a dielectric-dependent hybrid + SOC run on PbZrO3/SrHf0.5Ge0.5O3 heterojunction on a (001) PrScO3 substrate (remark: this method failed a lab check: barrier for electrons) finished: barrier height for electrons going from PbZrO3 to SrHf0.5Ge0.5O3 = 2.183 eV
DFT-r2SCAN run on Al4 Ho1 Ni1 [No. 63] finished: single-crystal elastic constant C11 = 193 GPa, single-crystal elastic constant C12 = 45.8 GPa, single-crystal elastic constant C13 = 80.1 GPa, single-crystal elastic constant C22 = 205 GPa, single-crystal elastic constant C23 = 60.5 GPa, single-crystal elastic constant C33 = 154 GPa
DFT-r2SCAN run on CaCuF4 [I4/mcm], (101) surface, ending in F over Cu, from the bulk band edges finished: surface EA = 5.1 eV
DFT-r2SCAN run on Au1 In1 Se2 [No. 166] finished: calculated VBM–CBM gap = 0.3 eV
r2SCAN+rVV10 run on C2H10N2Nd2O16S4 [No. 2] (remark: 4f levels left out) finished: formation energy relative to the convex hull = 50 meV per atom, density = 3.31 g/cm3
optB88-vdW run on O3 Pd1 Se1 [No. 12], two-dimensional (2D) nanosheet, thickness of 2 layers finished: hole effective mass (harmonic mean over directions) = 1.731 m_e
DFT-r2SCAN run on Ba2 F8 Tc1 [No. 12] finished: Ba-site Vzz = 13.6 ×10²¹ V/m², barium electric field gradient (EFG) asymmetry parameter = 0.19, Ba quadrupolar coupling magnitude = 77.7 MHz, highest pure quadrupole resonance frequency of barium = 39.1 MHz, Tc-site Vzz = -6.87 ×10²¹ V/m², technetium electric field gradient (EFG) asymmetry parameter = 0.30
r2SCAN with hybrid band edges run on a-Hf0.6Ga0.4O1.8/ML WS2 gate stack (remark: a learned potential made the glass; this method failed its lab check) finished: conduction-edge offset (Hf0.6Ga0.4O1.8 relative to WS2) = 1.293 eV, valence-edge offset (barrier for holes) = 2.392 eV